DFT results

At the r2SCAN level, Ge9 Sn1 (space group I-4) shows a conventional cell volume of 478.8 Å³ and a number of formula units Z of 2. At the r2SCAN level, Be1 Pt2 Sc1 (space group P4/mmm) shows a unit cell volume of 56.64 Å³ and a number of atoms in the cell of 4. At the PBEsol level, ordered Ga0.75In0.25N (space group Pmmm) shows a unit-cell volume of 82.16 Å³ and a number of atoms in the cell of 8. At the r2SCAN level, U2Pt2In (space group P4/mbm) shows a unit cell volume of 226.2 Å³ and a number of formula units Z of 2. At the MACE-MPA-0 (machine-learned potential) level, NaBiTe2 (space group P4/mmm) shows a unit cell volume of 129.0 Å³, a number of formula units Z of 1 and a volume per atom of 32.25 Å³. According to r2SCAN+rVV10, Br6 Pd1 S2 (space group P-1) has a unit cell volume of 254.6 Å³, a number of atoms in the cell of 9 and a volume per atom of 28.29 Å³. According to r2SCAN+rVV10, Ba1 P2 Se4 Si3 (space group P2_1) has a volume of the conventional unit cell (Z = 2) of 494.2 Å³. At the r2SCAN-L level, Ruddlesden-Popper Ba3Zr2S7 (space group P4_2/mnm) shows a unit cell volume (48 atoms) of 1284 Å³ and a volume per atom of 26.74 Å³. According to r2SCAN+rVV10, Fr1 H1 Pt1 (space group Cmcm) has a unit-cell volume of 315.9 Å³, a number of atoms in the cell of 12 and a volume per atom of 26.32 Å³. At the r2SCAN level, PbSn(BF4)F3 (space group Cc) shows a cell volume V (Z = 4) of 638.4 Å³. At the PBEsol level, As1 Ga1 In2 Sb2 (space group C2) shows a cell volume V (Z = 2) of 291.2 Å³ and a volume per atom of 24.27 Å³. According to PET-OMAD-S (machine-learned potential), Ca1 Ga1 Zn2 (space group R-3m) has a cell volume (hexagonal axes, 12 atoms) of 239.7 Å³ and a volume per atom of 19.97 Å³. According to PBE, NaSi3BO8 (space group P-1) has a unit cell volume of 307.3 Å³, a number of atoms in the cell of 26 and a volume per atom of 11.82 Å³. According to PBEsol, Li1 O3 Ru1 (space group P2_1/m) has a conventional cell volume (Z = 2) of 115.5 Å³. At the HSE06 level, Ge1 Mg1 N2 (space group I-42d) shows a unit cell volume (16 atoms) of 186.9 Å³. According to PET-OMat-S (machine-learned potential), MgNi2O4 (space group Cmcm) has a conventional cell volume of 259.8 Å³ and a number of formula units Z of 4. At the SevenNet-0 (machine-learned potential) level, Cu6 Sn1 (space group R-3m) shows a conventional cell volume (hexagonal axes) of 282.0 Å³, a number of atoms in the cell of 21 and a volume per atom of 13.43 Å³. According to LDA, Ag1 Cl6 Li5 (space group C2/m) has a cell volume V (Z = 2) of 388.6 Å³ and a volume per atom of 16.19 Å³. According to r2SCAN, K1 O6 Rb1 W2 (space group Fm-3m) has a conventional cell volume of 491.6 Å³ and a number of formula units Z of 4. At the r2SCAN+rVV10 level, N2 O6 S1 Se2 Zr6 (space group P-3m1) shows a cell volume of 245.1 Å³, a number of atoms in the cell of 17 and a volume per atom of 14.42 Å³. According to r2SCAN, Sn1 Ti2 Zn1 (space group P4/mmm) has a unit cell volume (Z = 1) of 68.85 Å³ and a volume per atom of 17.21 Å³. At the r2SCAN level, N1 Ti1 shows a unit-cell volume (Z = 4) of 75.82 Å³. At the r2SCAN+U level, Mn1 O5 Sc1 Ti1 (space group P2_12_12_1) shows a unit-cell volume (Z = 4) of 348.8 Å³ and a volume per atom of 10.90 Å³. According to r2SCAN, Ba3 N4 Sc2 (space group Pnna) has a unit cell volume of 738.0 Å³ and a number of formula units Z of 4.